DFT results

BaCaMgTe3 [Cmcm] (+1.5% biaxial strain in the (100) plane) was studied in PET-OMat-S (machine-learned potential), where its average volume per atom equals 36.2 Å³/atom.
Within DFT (r2SCAN), monoclinic Bi2 K2 O6 Pb1 [C2/m, #12] is found to have an average volume per atom of 18.8 Å³/atom.
monoclinic La1 Pb2 Se4 Tl1 [P2/m, #10] was studied in r2SCAN+rVV10, where its average volume per atom equals 29.8 Å³/atom.
tetragonal Mg3 Se4 Sn1 [I-42m, #121] was studied in DFT-PBEsol, where its average volume per atom equals 28.7 Å³/atom.
monoclinic Cd1 Li1 O2 Rb1 [C2/m, #12] was studied in DFT-PBEsol, where its average volume per atom equals 16.0 Å³/atom.
Within r2SCAN+rVV10, orthorhombic Pt1 S3 Si1 [Pmma, #51] is found to have an average volume per atom of 20.6 Å³/atom.
Within DFT-PBEsol, MgSc2Ag [Fm-3m] is found to have an average volume per atom of 20.7 Å³/atom.
Within r2SCAN+rVV10, orthorhombic As1 Ge1 Te1 [Pnna, #52] is found to have an average volume per atom of 29.5 Å³/atom.